According to r2SCAN, SrGeN2 (I-42d) (remark: signs depend on the cell's orientation) has a piezoelectric tensor component e14 of 0.48 C/m² and a piezoelectric tensor component e36 of 2.01 C/m².
According to r2SCAN, ScVCo2Sb2 (Pmn21) (remark: signs depend on the cell's orientation) has a piezoelectric tensor component e15 of 1.20 C/m², a piezoelectric tensor component e24 of -0.69 C/m², a piezoelectric tensor component e31 of 1.17 C/m², a piezoelectric tensor component e32 of -0.76 C/m² and a piezoelectric tensor component e33 of 0.31 C/m².
According to r2SCAN, TiFeCoAl (F-43m) (remark: signs depend on the cell's orientation) has a piezoelectric tensor component e14 of -0.39 C/m².
According to r²SCAN+rVV10 and r²SCAN, CaAs2S4 (P1) (remark: signs depend on the cell's orientation) has a piezoelectric tensor component e31 of 1.04 C/m², a piezoelectric tensor component e32 of 0.22 C/m², a piezoelectric tensor component e33 of 0.48 C/m², a piezoelectric tensor component e34 of 0.23 C/m², a piezoelectric tensor component e35 of -0.33 C/m² and a piezoelectric tensor component e36 of -0.22 C/m².
According to r2SCAN, SrTiSi3O9 (P-6c2) (remark: signs depend on the cell's orientation) has a piezoelectric tensor component e22 of -0.07 C/m².
At the r²SCAN+rVV10 and r²SCAN level, ordered MoSe1.5S0.5 (P3m1) (remark: signs depend on the cell's orientation) shows a piezoelectric tensor component e15 of 0.03 C/m², a piezoelectric tensor component e22 of 0.00 C/m², a piezoelectric tensor component e31 of 0.02 C/m² and a piezoelectric tensor component e33 of 0.14 C/m².
At the r2SCAN level, CuAlCl4 (P-42c) (remark: signs depend on the cell's orientation) shows a piezoelectric tensor component e14 of 0.08 C/m² and a piezoelectric tensor component e36 of 0.08 C/m².
At the r²SCAN+rVV10 and r²SCAN level, AgCdAlTe3 (Cm) (remark: signs depend on the cell's orientation) shows a piezoelectric tensor component e11 of 0.17 C/m², a piezoelectric tensor component e12 of -0.06 C/m², a piezoelectric tensor component e13 of -0.05 C/m², a piezoelectric tensor component e15 of -0.04 C/m², a piezoelectric tensor component e24 of 0.00 C/m² and a piezoelectric tensor component e26 of -0.04 C/m².